{"formula": "tetragonal SeO2(100) on top of cubic SrCl2(111)", "xc": "r2SCAN+rVV10", "work of separation W_sep [J m⁻²]": 0.511, "smallest cross-interface atomic separation [Å]": 2.78, "interfacial dipole [eV]": 0.505}
{"formula": "Pnma SrRuO3(010) on Fdd2 Sr3P4(110)", "xc": "r2SCAN+rVV10", "remark": "this method failed a lab check: work of separation", "work of separation W_sep [J m⁻²]": 2.59}
{"formula": "tetragonal CaHBr(001) on top of tetragonal SmSF(001)", "xc": "r2SCAN+rVV10", "work of separation W_sep [J m⁻²]": 0.624, "smallest cross-interface atomic separation [Å]": 3.09, "interfacial dipole [eV]": -0.338}
{"formula": "cubic NaF(100) on top of monoclinic Y2SiO5(10-1)", "xc": "r2SCAN+rVV10", "work of separation W_sep [J m⁻²]": 0.853, "smallest cross-interface atomic separation [Å]": 2.25, "interfacial dipole [eV]": -1.45}
{"formula": "tetragonal IrO2(110) on top of cubic BaF2(111), coincidence cell 2", "xc": "r2SCAN+rVV10", "remark": "this method failed a lab check: work of separation", "work of separation W_sep [J m⁻²]": 1.37}
{"formula": "tetragonal TaP(101) on top of tetragonal CdZnTe2(100) [zincblende (110)], coincidence cell 2", "xc": "r2SCAN+rVV10", "remark": "this method failed a lab check: work of separation", "work of separation W_sep [J m⁻²]": 1.22}
{"formula": "tetragonal GeO2(100) on top of cubic GaN(100)", "xc": "r2SCAN+rVV10", "work of separation W_sep [J m⁻²]": 3.36, "smallest cross-interface atomic separation [Å]": 1.82, "interfacial dipole [eV]": -1.04}
{"formula": "orthorhombic PtO2(010) on top of cubic Dy2O3(110)", "xc": "r2SCAN+rVV10", "work of separation W_sep [J m⁻²]": 1.06, "smallest cross-interface atomic separation [Å]": 1.45, "interfacial dipole [eV]": 2.33}
{"formula": "ZrN(110)/Bi(0001) interface", "xc": "r2SCAN+rVV10", "work of separation W_sep [J m⁻²]": 1.24, "adhesion energy W_ad (capped at twice the metal's surface energy) [J m⁻²]": 0.622, "angle of contact [deg]": 0, "equilibrium interface separation d_eq [Å]": 2.62}
{"formula": "tetragonal In(101) on top of cubic PrB6(111), coincidence cell 2", "xc": "r2SCAN+rVV10", "work of separation W_sep [J m⁻²]": 0.928, "smallest cross-interface atomic separation [Å]": 2.44, "work function of In minus that of PrB6 [eV]": -0.0465}
{"formula": "cubic Ti3InN(111) on top of trigonal HfTe2(0001)", "xc": "r2SCAN+rVV10", "work of separation W_sep [J m⁻²]": 1.13, "smallest cross-interface atomic separation [Å]": 2.72, "work function of Ti3InN minus that of HfTe2 [eV]": -0.236}
{"formula": "F-43m AlP(110) on Pnma Sn2S3(101)", "xc": "r2SCAN+rVV10", "work of separation W_sep [J m⁻²]": 0.27, "smallest cross-interface atomic separation [Å]": 2.83, "interfacial dipole [eV]": 0.66}